Q: What does SevenNet-l3i5 (machine-learned potential) give for Hg$_2$Pb$_4$Se$_3$Te$_3$ (space group Cm)?
A: The volume of the unit cell is 761.9 Å³ and the number of atoms in the cell is 24.

Task: estimate the DFT-r2SCAN result for Ni$_2$ScY (space group Fm$\bar{3}$m).
Answer: volume of the unit cell 277.8 Å³ and number of atoms in the cell 16

Q: What does DFT-r2SCAN give for InGa3O6 (space group Cm)?
A: The volume of the unit cell is 227.8 Å³, the number of atoms in the cell is 20 and the volume per atom is 11.39 Å³.

Q: What does WC give for Nb6FePd (space group #200)?
A: The volume of the unit cell (8 atoms) is 131.4 Å³ and the volume per atom is 16.42 Å³.

Task: estimate the r2SCAN+rVV10 result for αII-VO$_5$P.
Answer: volume of the unit cell (Z = 2) 153.0 Å³ and volume per atom 10.93 Å³

Task: estimate the PET-OMAD-S (machine-learned potential) result for CuCdHgGaTe4 (space group I-4).
Answer: volume of the unit cell 488.0 Å³ and number of formula units Z 2

Q: What does DFT-HSE06 give for Li3AsO4 (space group I-42m)?
A: The volume of the unit cell (Z = 2) is 166.5 Å³ and the volume per atom is 10.41 Å³.

Q: What does MACE-MPA-0 (machine-learned potential) give for PrLiS$_2$ (space group R$\bar{3}$m)?
A: The volume of the unit cell (hexagonal axes, Z = 3) is 270.7 Å³.